Computed values

When Ti$_{2}$PtNiGe$_{2}$ (R3m) (+2% [0001] uniaxial strain) is calculated with r2SCAN, the lowest optical phonon at the zone centre (negative if imaginary) is 112.0 cm⁻¹.
We ran PET-MAD-S 1.6 (machine-learned potential) on Rh$_{7}$Ga (Fm$\bar{3}$m) (+0.8% [001] uniaxial strain) (remark: without LO-TO splitting) and found that its highest zone-center phonon is 269 cm⁻¹.
When La$_{4}$Au$_{2}$O$_{9}$ (Pbcn) is calculated with HSE06, the computed band gap is 3.7 eV.
When InAlPSb (P-4m2) is calculated with PET-OMAD-S (machine-learned potential), the bulk modulus is 57 GPa.
We ran r2SCAN on LaRu2Ga2 (I4/mmm) and found that its mean Bader basin volume (La) is 21.0 Å³, its mean Bader basin volume (Ru) is 21.4 Å³ and its mean Bader basin volume (Ga) is 15.7 Å³.
When ZnGa$_{2}$GeN$_{4}$ (Pmn2$_{1}$) is calculated with HSE06, the magnetic moment is 0.0 μB per atom.
When MnCo$_{4}$Ni (P2/m) is calculated with vdW-DF-cx, the density of states within about 0.2 eV of the Fermi level is 1.129 states/eV per atom, the spin polarisation near the Fermi level is -39.34 % and the largest spin moment on one atom is 2.875 μB.
We ran r2SCAN+U on Ba$_{2}$Ni$_{3}$O$_{8}$ (C2/m) (at a temperature of 300 K) and found that its cubic forces at classical thermal displacements percent of harmonic is 14, its four phonon percent of heat carrying phonons scattering is 3 and its tunnelling percent of conductivity is 2.
We ran r2SCAN on Zr$_{5}$AuIn$_{4}$ (P4/mmm) and found that its mean interband ε2 from 800 to 2500 nm is 33.
When Na$_{2}$MnSnSe$_{4}$ (I$\bar{4}$) is calculated with PBEsol, the volume is 28 Å³ per atom.
We ran r2SCAN on URu2Zn (No. 123) and found that its volume is 16 Å³ per atom.
We ran PET-MAD-S 1.6 (machine-learned potential) on BeHgS2 (P-4m2) and found that its lowest optical phonon at the zone centre (negative if imaginary) is 64.85 cm⁻¹.